Simulation summary

Hf2TaMo3 (P4mm) was studied in PET-OMat-S (machine-learned potential), where its bulk modulus equals 168 GPa.
Within r2SCAN+U+rVV10 shifted to the HSE06 gap, Rb4MnBr6 (R-3c) is found to have an energy at which direct absorption first reaches 1 per micrometre of 5.16 eV, a calculated absorption onset energy minus bandgap of 0.45 eV, an energy at which direct absorption first reaches 10 per micrometre of 5.69 eV, an α at 589 nm (direct transitions only) of 0.00 per μm and a theoretical maximum power conversion efficiency of a 0.5 μm thick solar cell from direct absorption of 0.0 %.
RhCu5 (R32, no. 155) was studied in r2SCAN, where its calculated E_gap equals 0.00 eV.
A Cu-on-Zn substitution (CuZn) in zinc blende ZnS (F-43m, no. 216) (under the most favorable growth conditions for the defect) was studied in r2SCAN with HSE06 band edges (remark: further charges may be stable), where its formation energy with the Fermi level at midgap equals 0.08 eV.
The (010) surface of HfZr5N6 (C2/m) (ending in Zr2N2 over HfZrN2) was studied in r2SCAN, where its electron work function equals 2.87 eV.
largely disordered AlIr on amorphous Al2O3 with 4.5 O/nm² between them was studied in r2SCAN (remark: a learned potential made the glass; this method failed its lab check), where its eWF equals 4.813 eV.
A Mg antisite on the Ge site (MgGe) in magnesium germanium phosphide (MgGeP2) (I-42d, no. 122) was studied in r2SCAN with HSE06 band edges (remark: further charges may be stable), where its unpaired electron number in the q = -1 state equals 1 and its unpaired electron number in the q = -2 state equals 0.00.
LiAc2FeO6 (Fm-3m, no. 225) was studied in r2SCAN+U shifted to the HSE06 gap, where its long-wavelength limit of the optical refractive index n_∞ equals 2.41, its high-frequency relative permittivity equals 5.80, its real refractive index (589 nm) equals 2.59, its Abbe number equals 8.0, its energy at which direct absorption first reaches 1 per micrometre equals 2.96 eV and its calculated absorption onset energy minus bandgap equals 0.39 eV.
In3AsSe6 (P-1) was studied in DD-r2SCANH with spin-orbit coupling, where its calculated E_gap equals 1.57 eV.
Within r2SCAN shifted to the HSE06 gap + SOC, CaBiCuS3 (P21/m, no. 11) is found to have a calculated absorption onset energy minus bandgap of 0.36 eV, an energy at which direct absorption first reaches 10 per micrometre of 2.31 eV, an α at 589 nm (direct transitions only) of 3.7 per μm and a theoretical maximum power conversion efficiency of a 0.5 μm thick solar cell from direct absorption of 23.6 %.
Within r2SCAN, FrEuO2 (P63/mmc) is found to have a nearest-neighbour bond length d(Eu–O) of 2.39 Å and a nearest-neighbour bond length d(Fr–O) of 3.16 Å.
tetragonal TiRh (-1.5% [001] uniaxial strain) was studied in rSCAN (remark: doubtful: the average over energy may be far from the value at the Fermi level itself, and can even change the other way), where its electronic density of states near the Fermi level (within about 0.2 eV) equals 1.234 states/eV per atom.
Within r2SCAN, Y5Al2Te (I4/mcm) is found to have an elastic modulus c11 of 106 GPa, an elastic modulus c12 of 28.0 GPa, an elastic modulus c13 of 49.2 GPa, an elastic modulus c33 of 53.3 GPa, an elastic modulus c44 of 40.8 GPa and an elastic modulus c66 of 34.6 GPa.
Cs2KGaP2 (Ibam, no. 72) was studied in r2SCAN+rVV10, where its Ga 4p orbital occupancy per atom equals 2.0, its P 3p orbital occupancy per atom equals 4.3 and its centroid of the occupied P 3p PDOS (E_VBM = 0) equals -1.29 eV.
Within r2SCAN+rVV10, silver(001) on CrB-structured tantalum monoboride (111) is found to have a work of separation of 2.66 J/m², a work of adhesion (capped at twice the metal surface energy) of 2.59 J/m², a Young's contact angle of 0 degrees and a separation between the metal and substrate slabs of 2.02 Å.
Within HSE06, KInTe2 (I4/mcm) is found to have a calculated lowest direct bandgap of 2.01 eV and a calculated E_gap with SO coupling of 1.60 eV.
Within r2SCAN, Sr2Ga3Si2 (C2/m) is found to have an absorption cross section per unit volume of a small sphere in water from 400 to 700 nm of 12 μm²/μm³ and an absorption cross section per unit volume of a small sphere in water from 700 to 1350 nm of 5.3 μm²/μm³.
C7H7BrN2O (P21) was studied in r2SCAN+rVV10, where its modulus of rigidity equals 5.0 GPa, its elastic modulus (E) equals 13.4 GPa, its Poisson ratio equals 0.35, its calculated density equals 1.91 g/cm3, its inverse volume compressibility equals 14.0 GPa and its universal anisotropy equals 6.8.
ZrTeSeS (P21/m, no. 11) was studied in r2SCAN+rVV10, where its EFG V_zz (Zr) equals 2.90 ×10²¹ V/m², its η of the EFG at Zr equals 0.68, its Zr quadrupolar coupling magnitude equals 12.3 MHz, its position of the highest-frequency peak in the zirconium NQR spectrum equals 3.44 MHz, its EFG V_zz (Te) equals 80.0 ×10²¹ V/m² and its η of the EFG at Te equals 0.03.
Co3Rh2 (Immm, no. 71) was studied in r2SCAN, where its resistivity–mean free path product along the worst axis equals 10.3 ×10⁻¹⁶ Ω m² and its transport spin polarization P_t equals 25 %.
A P-on-Si substitution (PSi) in wurtzite-stannite Cu2MgSiSe4 was studied in r2SCAN with HSE06 band edges, where its unpaired electron number in the q = +1 state equals 0.00, its unpaired electron number in the q = 0 state equals 1 and its unpaired electron number in the q = -1 state equals 0.00.
Within r2SCAN, ReRu2GaGe4 (P-4n2, no. 118) (temperature: 300) is found to have a c-axis lattice thermal conductivity at 300 K from the Boltzmann transport equation with r2SCAN of 1.55 W m⁻¹ K⁻¹.
ordered Mg0.5Zn0.5Hf0.25Zr1.75 (I4mm, no. 107) (+3% [001] uniaxial strain) was studied in PBEsol, where its lowest optical-branch frequency at the BZ center (negative for an imaginary mode) equals 67.29 cm^-1.
CoGaGe2 (P-3m1, no. 164) was studied in r2SCAN, where its enthalpy of formation equals -0.06 eV per atom.